Q: What does DFT-r2SCAN give for ordered MgTe<sub>0.2</sub>Se<sub>0.8</sub> (I-4m2, tetragonal)?
A: The powder d is 3.73 pm/V, the largest d with pump and harmonic polarised alike is 5.10 pm/V and the Miller ratio is 0.093 pm/V.

Task: estimate the DFT-r2SCAN result for SrPd3P (P4mm).
Answer: resistivity times mean free path along worst axis 20.1 ×10⁻¹⁶ Ω m²

Q: What does DFT-HSE06 give for a (001) slab of paracostibite (CoSbS) (outermost layer S, subsurface Co, from the bulk band edges)?
A: The surface electron affinity is 4.3 eV.

Task: estimate the DFT-r2SCAN result for SrBe<sub>3</sub>O<sub>4</sub> (P-62c, hexagonal).
Answer: electronic permittivity 2.98, ionic permittivity 5.32, refractive index 1.73, birefringence 0.015, reflectance below the gap 0.071 and electronic polarisability 7.71 Å³ per formula unit

Q: What does DFT-r2SCAN give for Ta<sub>2</sub>V (Cmcm, orthorhombic)?
A: The permittivity at 633 nm (ε1) is 7.0 and the permittivity at 633 nm (ε2) is 36.

Q: What does DFT-HSE06 give for S-site Cl next to W-site Mo in 2H-WS<sub>2</sub> (P6<sub>3</sub>/mmc, hexagonal) (remark: shallow levels aren't counted)?
A: The highest stable charge is 1 e and the lowest stable charge is 0 e.

Task: estimate the DFT-r2SCAN result for Pt<sub>5</sub>In (C2/m, monoclinic).
Answer: elastic constant (C11) 309 GPa, elastic constant (C12) 203 GPa, elastic constant (C13) 189 GPa, elastic constant (C22) 297 GPa, elastic constant (C23) 189 GPa and elastic constant (C33) 335 GPa

Q: What does r2SCAN+D4 give for Rh<sub>3</sub>Al<sub>4</sub> (R-3m, rhombohedral)?
A: The density is 6.83 g/cm³, the energy above competing phases is 75 meV/atom and the states at Fermi level is 0.47 per eV per atom.

Q: What does r2SCAN+U+rVV10 give for V3As2O9 (P4bm)?
A: The mean on site force constant (V) is 522 N/m, the mean on site force constant (As) is 349 N/m and the mean on site force constant (O) is 255 N/m.

Q: What does r2SCAN+rVV10 give for Th2SBr2 (R-3m)?
A: The net moment is 0.0 μB/atom.

Q: What does DFT-PBEsol give for Co2FeGa (P4/mmm)?
A: The current weighted mean free path at 300 K is 14 nm and the currents spin polarisation towards the majority is 70 %.

Task: estimate the DFT-r2SCAN result for InAl3N2As2 (P3m1) (+1.2% shear strain between [1-100] and [11-20]).
Answer: lowest optical phonon at the zone centre (negative if imaginary) 58.71 cm⁻¹